First-principles data

## ZnGa2SnAs4 (space group I-42m)
r2SCAN+rVV10 results
total magnetic moment: 0.00 μB/formula unit